Calculations on Cd₄GeO₈Si in P2/m (same cell size and shape as Cd₄SnSiO₈) with mBJ (remark: doubtful) yield a directional harmonic mean hole mass ⟨1/mh*⟩⁻¹ of 6.401 m₀.
With r²SCAN, we obtain for TiWZn₄ in P4/mmm a phonon-induced electrical resistivity in the c direction at 300 K of 36.56 uOhm cm, an electron-phonon coupling constant λ of 0.227 and an electronic MFP λe (T = 300 K) of 12.77 nm.